DFT results

Within r²SCAN+U, CaCu₃Mn₃RuO₁₂ (R-3) is found to have a unit-cell volume (hexagonal axes) of 582.0 Å³ and a number of formula units Z of 3. Zr₃Si (Pm-3m) was studied in DFT-PBEsol, where its unit-cell volume equals 77.14 Å³, its number of atoms in the cell equals 4 and its volume per atom equals 19.28 Å³. Within DFT (r2SCAN), LaCoNi₄ (Cmmm) is found to have a unit-cell volume (12 atoms) of 170.6 Å³. ZrVS3Se (P3m1) was studied in PBE+D3(BJ), where its unit-cell volume (6 atoms) equals 118.7 Å³. Within DFT (LDA), Ag₂InGaTe₄ (I-42m) is found to have a unit-cell volume of 489.4 Å³, a number of formula units Z of 2 and a volume per atom of 30.58 Å³. Within HSE06+D3, CF₅NS₂ (P-1) is found to have a unit-cell volume (Z = 2) of 279.8 Å³ and a volume per atom of 15.55 Å³. Within DFT (r2SCAN), ScMgCuAu (F-43m) is found to have a unit-cell volume (Z = 4) of 275.5 Å³. Within PET-MAD-S 1.6 (machine-learned potential), Pt2Ag3 (R-3m) is found to have a unit-cell volume (hexagonal axes) of 245.2 Å³ and a number of atoms in the cell of 15. Pr₇Pt₃ (P6₃mc) was studied in DFT (r2SCAN), where its unit-cell volume equals 593.2 Å³, its number of formula units Z equals 2 and its volume per atom equals 29.66 Å³. ordered Hf₀.₅Zr₀.₅O₂ (Cmmm) was studied in HSEsol, where its unit-cell volume equals 149.2 Å³, its number of atoms in the cell equals 12 and its volume per atom equals 12.43 Å³. CsLu₃As₂Se₂ (R-3m) was studied in DFT (r2SCAN), where its unit-cell volume (hexagonal axes, 24 atoms) equals 644.6 Å³ and its volume per atom equals 26.86 Å³. CdBe₂Te₃ (Cmc2₁) was studied in r²SCAN+rVV10, where its unit-cell volume equals 621.4 Å³ and its number of formula units Z equals 4. Within rVV10, YNiGe₃ (Cmmm) is found to have a unit-cell volume (Z = 4) of 376.0 Å³. Within r²SCAN-L, SnSi₃ (Cm) is found to have a unit-cell volume of 372.2 Å³ and a number of formula units Z of 4. Pb2SnF6 (P-1) was studied in r²SCAN+rVV10, where its unit-cell volume (18 atoms) equals 290.7 Å³. Within DFT (r2SCAN), SrRhGe (Pnma) is found to have a unit-cell volume of 249.0 Å³, a number of formula units Z of 4 and a volume per atom of 20.75 Å³.